{"formula": "TaPd2Ag", "sg": "#123", "xc": "DFT (r2SCAN)", "average interband ε₂ between 800 and 2500 nm": 37}
{"formula": "ordered CaTe0.25Se0.75", "sg": "#13", "xc": "r2SCAN+rVV10", "CBM effective mass [m_0]": 0.40}
{"formula": "Pn-3m Cu2O(110)/Fd-3m Mg2GeO4(110), fit 2", "xc": "r2SCAN+rVV10", "work of separation [J m⁻²]": 1.84, "shortest distance across the interface [Å]": 1.80, "interface dipole [eV]": -0.758}
{"formula": "sodium tetrachlorozincate", "sg": "#65", "xc": "DFT-PBEsol", "remark": "without LO-TO splitting", "highest phonon wavenumber at q = 0 (without LO–TO splitting) [cm-1]": 232}